Computed values

r2SCAN+D3(BJ) predicts that Li₂TeCl₆ [P-31m] has a cell volume (Z = 1) of 207.5 Å³.
r²SCAN predicts that Ga₁₃P₂ [R-3m] has a cell volume (hexagonal axes) of 1028 Å³ and a number of atoms in the cell of 45.
PET-MAD-S 1.6+D3(BJ) (machine-learned potential) predicts that KClF2 [R-3m] has a cell volume (hexagonal axes, 12 atoms) of 271.6 Å³.
r²SCAN predicts that KGaAl6 [R-3m] has a cell volume (hexagonal axes) of 1124 Å³ and a number of formula units Z of 6.